Computed values

compound, space group, case, method, result, experiment
GaTi4C2, Cmcm, -, "PBEsol+DMFT at 600 K with a fixed double counting, paramagnetic", paramagnetic DMFT band gap 0.0 eV; mass renormalisation factor within DMFT 1.16; coefficient of the T-linear electronic heat capacity per formula unit in DMFT 10.8 mJ/(mol K²); DMFT instantaneous local magnetic moment 1.587 μB; long-lived local magnetic moment (DMFT) 0.16 μB, -
Ga4Cr, Im-3m, -, "PBEsol+DMFT at 600 K with a fixed double counting, paramagnetic", paramagnetic DMFT band gap 0.0 eV; mass renormalisation factor within DMFT 1.24; coefficient of the T-linear electronic heat capacity per formula unit in DMFT 1.4 mJ/(mol K²); largest single-axis instantaneous local moment from dynamical mean-field theory 1.94 μB; largest PM-state long-lived site magnetic moment along one axis calculated with DMFT 0.10 μB, -
AlB2-type CrB2, -, "double counting: fixed, bands: r2scan, kelvin: 600", "r²SCAN+DMFT at 600 K with a fixed double counting, paramagnetic", paramagnetic DMFT band gap 0.0 eV; largest PM-state long-lived site magnetic moment along one axis calculated with DMFT 1.03 μB; largest single-axis instantaneous local moment from dynamical mean-field theory 2.14 μB, "CrB2 (P6/mmm): band gap = 0 eV (a metal, no gap)"
Fe4W3Ti, Im-3m, "j: 0.57, double counting: fixed, bands: r2scan, kelvin: 600", "r²SCAN+DMFT at 600 K with J = 0.57 eV and a fixed double counting, paramagnetic", paramagnetic DMFT band gap 0.0 eV; largest PM-state long-lived site magnetic moment along one axis calculated with DMFT 0.88 μB, -
MgFe3Ni4Sb4, P-43m, "double counting: fixed, bands: r2scan, kelvin: 600", "r²SCAN+DMFT at 600 K with a fixed double counting, paramagnetic", paramagnetic DMFT band gap 0.0 eV; largest PM-state long-lived site magnetic moment along one axis calculated with DMFT 2.65 μB; largest single-axis instantaneous local moment from dynamical mean-field theory 2.83 μB, -
GaFe2YC, Cmcm, "double counting: fixed, bands: pbesol, kelvin: 600", "PBEsol+DMFT at 600 K with a fixed double counting, paramagnetic", paramagnetic DMFT band gap 0.0 eV; mass renormalisation factor within DMFT 2.61; coefficient of the T-linear electronic heat capacity per formula unit in DMFT 57.1 mJ/(mol K²); largest PM-state long-lived site magnetic moment along one axis calculated with DMFT 0.97 μB; largest single-axis instantaneous local moment from dynamical mean-field theory 1.97 μB, -
Fe5CrTi6N2, R-3m, "double counting: fixed, bands: pbesol, kelvin: 600", "PBEsol+DMFT at 600 K with a fixed double counting, paramagnetic", paramagnetic DMFT band gap 0.0 eV; mass renormalisation factor within DMFT 1.70; coefficient of the T-linear electronic heat capacity per formula unit in DMFT 101.6 mJ/(mol K²); largest PM-state long-lived site magnetic moment along one axis calculated with DMFT 0.90 μB; largest single-axis instantaneous local moment from dynamical mean-field theory 2.16 μB, -
Ru8MnTi3Zr12O4, R-3m, "double counting: fixed, bands: r2scan, kelvin: 600", "r²SCAN+DMFT at 600 K with a fixed double counting, paramagnetic", paramagnetic DMFT band gap 0.0 eV; long-lived local magnetic moment (DMFT) 2.73 μB; DMFT instantaneous local magnetic moment 3.12 μB, -
beta-Ti2Se, -, -, "PBEsol+DMFT at 600 K with a fixed double counting, paramagnetic", paramagnetic DMFT band gap 0.0 eV; mass renormalisation factor within DMFT 1.30; coefficient of the T-linear electronic heat capacity per formula unit in DMFT 6.7 mJ/(mol K²); DMFT instantaneous local magnetic moment 1.67 μB; long-lived local magnetic moment (DMFT) 0.20 μB, -
InPd6Ni, Fm-3m, "double counting: fixed, kelvin: 600", "PBEsol+DMFT at 600 K with a fixed double counting, paramagnetic", paramagnetic DMFT band gap 0.0 eV; largest PM-state long-lived site magnetic moment along one axis calculated with DMFT 0.70 μB; largest single-axis instantaneous local moment from dynamical mean-field theory 1.06 μB, -
Fe2Co3, I4/mmm, -, "r²SCAN+DMFT at 600 K with a fixed double counting, paramagnetic", paramagnetic DMFT band gap 0.0 eV; largest single-axis instantaneous local moment from dynamical mean-field theory 2.61 μB; largest PM-state long-lived site magnetic moment along one axis calculated with DMFT 2.30 μB, -
orthorhombic NbCaO3, -, "double counting: following, bands: r2scan, kelvin: 600", "r²SCAN+DMFT at 600 K, paramagnetic", paramagnetic DMFT band gap 0.0 eV; mass renormalisation factor within DMFT 1.35; coefficient of the T-linear electronic heat capacity per formula unit in DMFT 7.1 mJ/(mol K²); largest PM-state long-lived site magnetic moment along one axis calculated with DMFT 0.26 μB; largest single-axis instantaneous local moment from dynamical mean-field theory 1.48 μB, -
Ti6Fe7Al16, Fm-3m, -, "PBEsol+DMFT at 600 K with a fixed double counting, paramagnetic", paramagnetic DMFT band gap 0.0 eV; mass renormalisation factor within DMFT 1.57; coefficient of the T-linear electronic heat capacity per formula unit in DMFT 129.3 mJ/(mol K²); largest single-axis instantaneous local moment from dynamical mean-field theory 1.79 μB; largest PM-state long-lived site magnetic moment along one axis calculated with DMFT 0.62 μB, -
V8Sr8O23, I4/mmm, "double counting: fixed, bands: r2scan, kelvin: 600", "r²SCAN+DMFT at 600 K with a fixed double counting, paramagnetic", paramagnetic DMFT band gap 0.0 eV; largest PM-state long-lived site magnetic moment along one axis calculated with DMFT 0.65 μB; largest single-axis instantaneous local moment from dynamical mean-field theory 1.70 μB, -
IrMnSi, Pnma, -, "r²SCAN+DMFT at 600 K with a fixed double counting, paramagnetic", paramagnetic DMFT band gap 0.0 eV; largest single-axis instantaneous local moment from dynamical mean-field theory 3.49 μB; largest PM-state long-lived site magnetic moment along one axis calculated with DMFT 3.27 μB, -
Ru5Zr2Si3, Cmc2_1, -, "PBEsol+DMFT at 600 K with a fixed double counting, paramagnetic", paramagnetic DMFT band gap 0.0 eV; mass renormalisation factor within DMFT 1.10; coefficient of the T-linear electronic heat capacity per formula unit in DMFT 18.7 mJ/(mol K²); DMFT instantaneous local magnetic moment 1.495 μB; long-lived local magnetic moment (DMFT) 0.11 μB, -
Nb2Mn, I4/mmm, "double counting: fixed, bands: pbesol, kelvin: 600", "PBEsol+DMFT at 600 K with a fixed double counting, paramagnetic", paramagnetic DMFT band gap 0.0 eV; mass renormalisation factor within DMFT 1.20; coefficient of the T-linear electronic heat capacity per formula unit in DMFT 4.6 mJ/(mol K²); largest PM-state long-lived site magnetic moment along one axis calculated with DMFT 0.20 μB; largest single-axis instantaneous local moment from dynamical mean-field theory 1.90 μB, -
ZrTiCr2Ge2, P21/m, "double counting: fixed, bands: pbesol, kelvin: 300", "PBEsol+DMFT at 300 K with a fixed double counting, paramagnetic", paramagnetic DMFT band gap 0.0 eV; mass renormalisation factor within DMFT 2.91; coefficient of the T-linear electronic heat capacity per formula unit in DMFT 58.6 mJ/(mol K²); largest PM-state long-lived site magnetic moment along one axis calculated with DMFT 1.35 μB; largest single-axis instantaneous local moment from dynamical mean-field theory 2.61 μB, -
B2 CoFe, -, "double counting: fixed, kelvin: 600", "r²SCAN+DMFT at 600 K with a fixed double counting, paramagnetic", paramagnetic DMFT band gap 0.0 eV; largest PM-state long-lived site magnetic moment along one axis calculated with DMFT 2.37 μB; largest single-axis instantaneous local moment from dynamical mean-field theory 2.65 μB, "CoFe (phase not stated): band gap = 0 eV (metallic, no gap)"
Pd4Ni2Te, P4/mmm, "double counting: fixed, bands: pbesol, kelvin: 600", "PBEsol+DMFT at 600 K with a fixed double counting, paramagnetic", paramagnetic DMFT band gap 0.0 eV; largest PM-state long-lived site magnetic moment along one axis calculated with DMFT 0.74 μB; largest single-axis instantaneous local moment from dynamical mean-field theory 1.05 μB, -
Hg5Pd6Ni, P4/nmm, -, "r²SCAN+DMFT at 600 K with a fixed double counting, paramagnetic", paramagnetic DMFT band gap 0.0 eV; largest single-axis instantaneous local moment from dynamical mean-field theory 1.04 μB; largest PM-state long-lived site magnetic moment along one axis calculated with DMFT 0.47 μB, -
Pt4Si, P4/nmm, -, "r²SCAN+DMFT at 600 K with a fixed double counting, paramagnetic", paramagnetic DMFT band gap 0.0 eV; mass renormalisation factor within DMFT 1.09; DMFT instantaneous local magnetic moment 0.913 μB; long-lived local magnetic moment (DMFT) 0.06 μB, -
Pd3Ni2, I4/mmm, "u: 7.0, double counting: fixed, kelvin: 600", "PBEsol+DMFT at 600 K with U = 7 eV and a fixed double counting, paramagnetic", paramagnetic DMFT band gap 0.0 eV; mass renormalisation factor within DMFT 2.10; coefficient of the T-linear electronic heat capacity per formula unit in DMFT 70.4 mJ/(mol K²); largest PM-state long-lived site magnetic moment along one axis calculated with DMFT 0.60 μB; largest single-axis instantaneous local moment from dynamical mean-field theory 1.08 μB, -
BeRuFe3V2Si, Pmm2, "u: 1.0, j: 0.1, double counting: fixed, bands: pbesol, kelvin: 600", "PBEsol+DMFT at 600 K with U = 1 eV, J = 0.1 eV and a fixed double counting, paramagnetic", paramagnetic DMFT band gap 0.0 eV; largest PM-state long-lived site magnetic moment along one axis calculated with DMFT 0.03 μB; largest single-axis instantaneous local moment from dynamical mean-field theory 1.55 μB, -